compound; space group; method; result
Cd4HgTe5; I-4; PET-OMAD-S+D3(BJ) (machine-learned potential); "cell volume 660.9 Å³; number of formula units Z 2"
Pb2Cd2SnSe5; R3m; PBEsol; "cell volume (hexagonal axes) 1530 Å³; number of atoms in the cell 60"
PdCu8; I4/mmm; EAM (force field); cell volume (Z = 2) 219.5 Å³
ZrCuPdAu; Pmmm; r²SCAN+SOC; cell volume (Z = 1) 66.05 Å³
NiSn; P63/mmc; PET-MAD-S 1.6 (machine-learned potential); cell volume (Z = 2) 67.84 Å³
NdHo2O4I; Cmcm; PBE; cell volume (Z = 4) 601.0 Å³
RbNaCoMnSe3; C2/m; HSE06; cell volume (Z = 4) 792.4 Å³
HfPtS2Se2; P2/m; optB88-vdW; cell volume (6 atoms) 136.7 Å³
CuGaAl; R-3m; PET-OMat-S (machine-learned potential); "cell volume (hexagonal axes) 291.4 Å³; number of atoms in the cell 18"
Cs2KInF4; Cm; LDA; "cell volume 356.5 Å³; number of formula units Z 2"
EuO (europium(II) oxide); Fm-3m; PBE; "cell volume 129.3 Å³; number of formula units Z 4"
Sr3STe2; P-3m1; PET-OMat-S (machine-learned potential); "cell volume 206.2 Å³; number of formula units Z 1"
CsZn4Bi2As; P4/mmm; PBEsol; cell volume (8 atoms) 211.9 Å³
PtAlO4; Pmmm; PBEsol; "cell volume 120.2 Å³; number of atoms in the cell 12"
1T-TiS2; P-3m1; HSE06+D3(BJ); "cell volume (Z = 1) 53.72 Å³; volume per atom 17.91 Å³"
LaRhB; P213; r²SCAN; cell volume (12 atoms) 214.0 Å³
NaLaZr2O6; Imm2; MACE-MPA-0 (machine-learned potential); "cell volume 278.4 Å³; number of atoms in the cell 20"
Ac2NiMnO6; Fm-3m; r²SCAN+U; "cell volume 484.4 Å³; number of formula units Z 4; volume per atom 12.11 Å³"
Hf4InC2Sb; P-6m2; LDA; "cell volume 133.2 Å³; number of formula units Z 1"
MgAl2O4; R3m; PBE; cell volume (hexagonal axes, 42 atoms) 406.2 Å³
Al2Si2O7; C2/m; r²SCAN; cell volume (22 atoms) 215.2 Å³
ScNi4Zn8; I4/mmm; PBE; cell volume (Z = 2) 360.6 Å³
Ca2ZnNSb; P4/mmm; PBEsol; "cell volume 97.45 Å³; number of formula units Z 1; volume per atom 19.49 Å³"
AgSn3; Pm-3m; r²SCAN; "cell volume 99.03 Å³; number of formula units Z 1"